monoclinic PdMnAs (space group Pm, no. 6) by r2SCAN → unit-cell volume 142.2 Å³, number of formula units Z 3
wurtzite aluminium phosphide by GFN1-xTB (tight binding) → unit cell volume (Z = 2) 86.02 Å³, volume per atom 21.50 Å³
TaWSi4 (space group P4/mmm) by r2SCAN → unit cell volume 83.55 Å³, number of atoms in the cell 6, volume per atom 13.93 Å³
trigonal Mo4S2Se3Te3 (space group P3m1, no. 156) by PBE+D3(BJ) → unit cell volume 247.5 Å³, number of formula units Z 1
trigonal ordered W0.25Mo0.75S1.75Se0.25 (space group P3m1, no. 156) by PBE+D3(BJ) → conventional cell volume 211.1 Å³, number of atoms in the cell 12
trigonal Mo2Ta2CN (space group P-3m1, no. 164) by MACE-MPA-0 (machine-learned potential) → unit cell volume 78.62 Å³, number of formula units Z 1
TiV2MoO10 (space group P21) by r2SCANh → volume of the unit cell 425.9 Å³, number of formula units Z 2, volume per atom 15.21 Å³
tetragonal ScCsGeSe4 (space group I-4, no. 82) by r2SCAN+rVV10 → unit cell volume (Z = 2) 453.6 Å³, volume per atom 32.40 Å³
ScBN2 (space group Cm) by LDA → volume of the unit cell 296.7 Å³, number of atoms in the cell 24
CsCl-type PdMg (space group Pm-3m) by SevenNet-l3i5 (machine-learned potential) → unit cell volume (2 atoms) 32.44 Å³
orthorhombic Zn2CdSe3 (space group Imm2, no. 44) by PBE → unit cell volume 306.1 Å³, number of atoms in the cell 12
tetragonal Pt5Co (space group P4/mmm, no. 123) by EAM (force field) → volume of the conventional unit cell 85.95 Å³, number of atoms in the cell 6